amorphous Si55Sr24Na21 oxide by r²SCAN+rVV10 (remark: a learned potential made the glass) → Cahill-Pohl minimum thermal conductivity at room temperature 0.89 W/(m K), high-temperature minimum thermal conductivity (Cahill model) 0.99 W/(m K), longitudinal sound speed cL 4.99 km/s, shear-wave velocity VS 2.78 km/s
a-Se0.46Ge0.31S0.23 by r²SCAN+rVV10 (remark: a learned potential made the glass; its conductivities tend to be high) → Cahill-Pohl minimum thermal conductivity at room temperature 0.26 W/(m K), high-temperature minimum thermal conductivity (Cahill model) 0.27 W/(m K), longitudinal sound speed cL 2.23 km/s, shear-wave velocity VS 1.25 km/s
amorphous silicon yttrium oxynitride (Si0.61Y0.39O1.078N0.484) by r²SCAN+rVV10 (remark: a learned potential made the glass) → Cahill-Pohl minimum thermal conductivity at room temperature 1.1 W/(m K), high-temperature minimum thermal conductivity (Cahill model) 1.3 W/(m K), longitudinal sound speed cL 6.22 km/s, shear-wave velocity VS 3.43 km/s
a-Bi0.49Ti0.31Nb0.2O1.86 by r²SCAN+rVV10 (remark: a learned potential made the glass) → Cahill-Pohl minimum thermal conductivity at room temperature 0.70 W/(m K), high-temperature minimum thermal conductivity (Cahill model) 0.74 W/(m K), longitudinal sound speed cL 3.79 km/s, shear-wave velocity VS 2.03 km/s